Calculated properties

[r2SCAN meta-GGA] Cu2Au6Sn (C2/m, #12): stiffness matrix element C46 = 3.0 GPa
[r2SCAN with spin–orbit coupling] AsSe2 (C2/m, #12) (remark: The undoped crystal's own electrons and holes change the coefficient by 10 μV/K or more up to 10¹⁹ per cm³ at 900 K, and the second set's often at heavier doping and lower temperature too. Those values hang on the gap, and on giving electrons and holes the same relaxation time. r2SCAN usually makes a gap too narrow. HSE06 gives these bands a gap of 1.06 eV): intrinsic conductivity per unit relaxation time (σ/τ) along the best-conducting principal axis at T = 600 K = 0.020 ×10¹⁸ per Ω m s, intrinsic conductivity per unit relaxation time (σ/τ) along the best-conducting principal axis at T = 900 K = 0.37 ×10¹⁸ per Ω m s, second-largest principal value of intrinsic σ/τ at 600 K = 0.012 ×10¹⁸ per Ω m s, second-largest principal value of intrinsic σ/τ at 900 K = 0.23 ×10¹⁸ per Ω m s, smallest eigenvalue of the σ/τ tensor at zero doping and 600 K = 0.0021 ×10¹⁸ per Ω m s, smallest eigenvalue of the σ/τ tensor at zero doping and 900 K = 0.042 ×10¹⁸ per Ω m s
[PET-OMat-S (machine-learned potential)] NiSn4 (P3121, #152): bulk modulus B = 58 GPa
[r2SCAN meta-GGA] SrMg2CrN4 (Pmn21): total-energy difference E(nonpolar reference) − E(polar) = 257 meV atom⁻¹